Simulation summary

- AgSnBi (F-43m): r2SCAN meta-GGA (remark: without LO-TO splitting) top zone-centre optical mode 102 cm^-1
- BaSrTa2O7 (Immm): r2SCAN meta-GGA (remark: without LO-TO splitting) top zone-centre optical mode 864 cm^-1
- Ga3AlN4 (R3m): r2SCAN meta-GGA (remark: without LO-TO splitting) top zone-centre optical mode 785 cm^-1
- Mg3Cr2Si3O12 garnet: r2SCAN+U (remark: without LO-TO splitting) top zone-centre optical mode 1045 cm^-1
- LiCuGa2Se4 (I-42m), ε_[100] = +1%, uniaxial: HSE06 hybrid DFT (remark: without LO-TO splitting) top zone-centre optical mode 371 cm^-1
- Ti2MnB2 (Cmmm): SevenNet-0 (machine-learned potential) (remark: without LO-TO splitting) top zone-centre optical mode 820 cm^-1
- PtS (P42/mmc), -1.5% uniaxial strain along [100], other dimensions held: BEEF-vdW (remark: without LO-TO splitting) top zone-centre optical mode 447 cm^-1
- HfTiPd2Ge4 (P4mm): MACE-MPA-0 (machine-learned potential) (remark: without LO-TO splitting) top zone-centre optical mode 223 cm^-1
- SrCdSi (P63/mmc), on the lattice of SrZnSi: r2SCAN meta-GGA (remark: without LO-TO splitting) top zone-centre optical mode 351 cm^-1
- Ba2HfS4 (I4/mmm), (001) plane strained biaxially by -0.75%: DFT (PBEsol) (remark: without LO-TO splitting) top zone-centre optical mode 389 cm^-1
- TlIn3H4O4 (P1): MACE-MPA-0+D3(BJ) (machine-learned potential) (remark: without LO-TO splitting) top zone-centre optical mode 4096 cm^-1
- In2Bi2Se5 (P-3m1), -4.5% equibiaxial strain in (0001), other strain components zero: BEEF-vdW (remark: without LO-TO splitting) top zone-centre optical mode 179 cm^-1